First-principles data

r²SCAN run on tetragonal CaSi3 (I4/mmm) finished: interband ε2 (0.5 eV) = 119, interband ε2 (0.75 eV) = 51, interband ε2 (1 eV) = 35, interband ε2 (1.25 eV) = 28, interband ε2 (1.5 eV) = 26, interband ε2 (2 eV) = 23
PBEsol+DMFT at 300 K with U = 6 eV and a fixed double counting run on Mn5B6 (Cmmm), u: 6.0, double counting: fixed, bands: pbesol, kelvin: 300 finished: magnetic ions' share of the states at the poorer edge of the gap by DMFT, taken as 0 if there is no gap or a wide band sets it = 0.00 %
r2SCAN+rVV10 run on orthorhombic PaMnRbS3 (Cmcm) finished: field gradient Vzz (Rb) = 2.31 ×10²¹ V/m², field gradient's asymmetry (Rb) = 0.28, quadrupole coupling size (Rb) = 7.44 MHz, highest NQR line (Rb) = 3.77 MHz, field gradient Vzz (Mn) = -5.76 ×10²¹ V/m², field gradient's asymmetry (Mn) = 0.81
r²SCAN run on monoclinic Ca7Ge2NbN9 (P21/m) finished: distance to the next valence band = 0.02 eV
GGA-PBEsol run on cubic Zn3HgSe4 (P-43m) finished: lowest optical phonon at the zone centre (negative if imaginary) = 37.01 cm⁻¹
r2SCAN+rVV10 run on CeCmPo6 (Amm2) (remark: One compound that might be among its lowest competing phases, Ce10Po19 (structure by analogy, space group P4_2/n, with 58 atoms in its primitive cell), went uncalculated, so the energy above the hull may be too low) finished: energy above hull = 0.0 meV/atom
r2SCAN+rVV10 run on Nb2Ni7 (C2/m), V substituting for Nb, 12.5% V finished: density of states within about 0.4 eV of the Fermi level = 0.884 states/eV per atom
r²SCAN run on orthorhombic AlPdHo finished: quadrupole coupling size (Al) = 4.27 MHz, highest NQR line (Al) = 1.19 MHz
r²SCAN run on rhombohedral Co4MnVSi2 (R-3m) finished: bulk modulus = 232 GPa
r2SCAN+rVV10 shifted to the HSE06 gap run on C13H11FeNO (P-1) finished: refractive index at long wavelengths = 1.80, electronic permittivity = 3.24, refractive index at 589 nm = 1.84, birefringence at long wavelengths = 0.124, birefringence at 589 nm = 0.150, Abbe number = 30
r2SCAN+rVV10 run on B1 rubidium bromide finished: bulk modulus = 16 GPa; vs measured: bulk modulus = 13 GPa (NaCl structure, 298 K, adiabatic)
r²SCAN run on ScTaFeRu (P4mm) finished: shear modulus = 95.7 GPa, Young's modulus = 243 GPa, Poisson ratio = 0.27, density = 10.3 g/cm³, hydrostatic bulk modulus = 174 GPa, universal anisotropy index = 0.32
HSE06 run on tetragonal titanium tetrafluoride (TiF4) (I4/mmm) finished: calculated least direct gap = 5.05 eV, calculated band gap with spin-orbit coupling = 5.01 eV
vdW-DF3-opt2 run on monoclinic Zn9Ag2Ca (C2/m), neutral zinc vacancy defect (site 3 of 3), 36-atom cell, from the pure elements (remark: doubtful: it includes the strain energy of another functional's geometry) finished: formation energy = 0.18 eV
r2SCAN+rVV10 and r2SCAN run on triclinic Sb8Se9S3 (P-1) finished: electron Frohlich coupling = 1.14, electron polaron binding = 21 meV, electron polaron mass = 0.52 m_e, hole Frohlich coupling = 1.53, hole polaron binding = 30 meV, hole polaron mass = 1.3 m_e
HSE06 run on tetragonal CuPt4 (I4/m), (110) slab, 4.3 Å film finished: calculated band gap = 0.00 eV
r²SCAN run on orthorhombic Am3LaN4 (Cmmm) finished: mean interband ε2 from 800 to 2500 nm = 15
r²SCAN run on orthorhombic Ti3ZrN4 (Cmmm) finished: permittivity at 633 nm (ε1) = -9.6, permittivity at 633 nm (ε2) = 2.5
r²SCAN run on tetragonal V2Hf (I4122) finished: calculated band gap = 0.00 eV; vs measured: V2Hf (C15 Laves (MgCu2 type), Fd-3m): band gap = 0 eV (a metal, no gap)
r2SCAN+U run on trigonal CrMgLiF6 (P-31c) finished: net magnetic moment = 0.33 μB/atom
r2SCAN with spin–orbit coupling run on monoclinic Al2Sr3Ge4 (C2/m) (remark: The undoped crystal's own electrons and holes change the coefficient by 10 μV/K or more up to 10¹⁹ per cm³ at 300 K, up to 10²⁰ at 600 K and up to 10²⁰ at 900 K, and the second set's often at heavier doping and lower temperature too. Those values, of which some even have their sign reversed, hang on the overlap, and on giving electrons and holes the same relaxation time. r2SCAN can close a real gap. HSE06 gives these bands no gap) finished: undoped Seebeck coefficient (third, 300 K) = -46 μV/K, undoped Seebeck coefficient (third, 600 K) = -47 μV/K, undoped Seebeck coefficient (third, 900 K) = -52 μV/K
r2SCAN with HSE06 band edges run on cubic Na8GeAs4 (Fd-3m), germanium on the arsenic site (remark: further charges may be stable) finished: unpaired electrons (charge 0) = 1
r²SCAN run on hexagonal SnMnTi (P63/mmc) finished: interband ε2 (0.5 eV) = 15, interband ε2 (0.75 eV) = 17, interband ε2 (1 eV) = 27, interband ε2 (1.25 eV) = 21, interband ε2 (1.5 eV) = 21, interband ε2 (2 eV) = 17
r²SCAN run on hexagonal GaTi4C2Se (P-6m2) finished: absorption of a small sphere in water (400 to 700 nm) = 15 μm²/μm³, absorption of a small sphere in water (700 to 1350 nm) = 5.5 μm²/μm³